- YAuSi in No. 194: r2SCAN (remark: In frozen waves, with the same functional and other k-points, the mode nearest to the one at 6 cm⁻¹ lies at 19i, so that frequency is doubtful) % change in a per 1% change in cell volume 0.15, percentage change in lattice constant c for a volume change of 1% 0.70
- calcite-type ScBO₃: r2SCAN % change in a per 1% change in cell volume 0.22, percentage change in lattice constant c for a volume change of 1% 0.56
- ordered InTe₀.₅Se₀.₅ in No. 187: r2SCAN+rVV10 % change in a per 1% change in cell volume 0.19, percentage change in lattice constant c for a volume change of 1% 0.62
- ZrSe in No. 62: r2SCAN % change in a per 1% change in cell volume 0.19, axial strain εb (%) at a volume strain of 1% 0.39, percentage change in lattice constant c for a volume change of 1% 0.42